Computed values

Cu1 Ga1 Ni2 (space group #164) by r2SCAN meta-GGA (remark: the magnetic order is undecided) => net magnetic moment μ 0.09 μ_B/atom
Gd1 Ni1 Zn1 (space group #189) by r2SCAN meta-GGA => net magnetic moment μ 0.00 μ_B/atom
D022 VAl3 (space group I4/mmm) by r2SCAN meta-GGA => net magnetic moment μ 0.00 μ_B/atom
Co2 Fe1 Zn1 (space group #123) by r2SCAN meta-GGA => net magnetic moment μ 1.54 μ_B/atom
LaRuZn, (10-10) film, about 12 Å thick (on the ordered crystal's own axes), with Nd for the outermost La by DFT (PBEsol) => net magnetic moment μ 0.33 μ_B/atom
La1 Mn2 Te8 Th1 (space group #99) by r2SCAN+rVV10 => net magnetic moment μ 0.00 μ_B/atom
Pb6 Pd1 Y2 (space group #225) by r2SCAN meta-GGA => net magnetic moment μ 0.00 μ_B/atom
FeIn2Se3S (space group P63/mmc) by r2SCAN+rVV10 => net magnetic moment μ 0.00 μ_B/atom
Ag2GaAlO4 (space group Pnnm) by r2SCAN meta-GGA => net magnetic moment μ 0.00 μ_B/atom
Fe1 Sb1 Zr1 (space group #186) by HSE06 hybrid DFT => net magnetic moment μ 0.63 μ_B/atom
FeCuAs2O6 (space group R3) by DFT (PBEsol) => net magnetic moment μ 0.30 μ_B/atom
B1 O1 Ti3 (space group #63) by r2SCAN meta-GGA => net magnetic moment μ 0.00 μ_B/atom
ZrMn2Si2 (space group I4/mmm) by r2SCAN meta-GGA => net magnetic moment μ 0.89 μ_B/atom
Cl8 K1 Np2 Rb1 (space group #2) by r2SCAN+U => net magnetic moment μ 0.67 μ_B/atom
Fe1 Hf1 Mn1 Nb1 (space group #99) by r2SCAN meta-GGA => net magnetic moment μ 0.00 μ_B/atom
B2 FeCo (space group Pm-3m) by WC => net magnetic moment μ 2.25 μ_B/atom [lab value: saturation moment per atom = 2.4 μB (nearly complete atomic order)]
Cr1 Mg2 Mn3 S8 (space group #12) by r2SCAN meta-GGA => net magnetic moment μ 0.06 μ_B/atom
In1 N1 O1 Zn1 (space group #29) by HSE06 hybrid DFT => net magnetic moment μ 0.00 μ_B/atom
LaFeRhGe2 (space group I-4m2) by r2SCAN meta-GGA => net magnetic moment μ 0.00 μ_B/atom
Hf1 Mn1 Pt6 (space group #123) by r2SCAN meta-GGA => net magnetic moment μ 0.62 μ_B/atom
Ag7Al3 (space group Amm2) by r2SCAN meta-GGA => net magnetic moment μ 0.00 μ_B/atom
Sr3CaCu2O6 (space group Cm) by r2SCAN meta-GGA => net magnetic moment μ 0.00 μ_B/atom
As4 Ba1 Ca1 Mn8 (space group #10) by DFT (PBEsol) (remark: doubtful: the cells may be in different spin or electronic states, so their differences needn't come from the stated change) => net magnetic moment μ 0.52 μ_B/atom
Cs4NaNp3O12 (space group Immm) by r2SCAN meta-GGA => net magnetic moment μ 0.00 μ_B/atom